* Mg2Cd2TeSe3 in C2, Mg vacancy: r²SCAN+rVV10 with HSE06 band edges (remark: further charges may be stable) spectral width of the emission at room temperature (e⁻ capture, initial q = -1) 0.34 eV
* ferroelectric lithium tantalate in R3c, no. 161, interstitial N atom: hybrid DFT (HSE06) spectral width of the emission at room temperature (e⁻ capture, initial q = +3) 0.98 eV
* double perovskite ScNaCs2F6, Sc antisite on the Na site: r²SCAN with HSE06 band edges emission linewidth at room temperature for hole capture by the +1 charge state 0.78 eV
* AgInGeTe4 in I-4, Cr on In's site: r²SCAN+rVV10 with HSE06 band edges emission linewidth at room temperature for hole capture by the -1 charge state 0.18 eV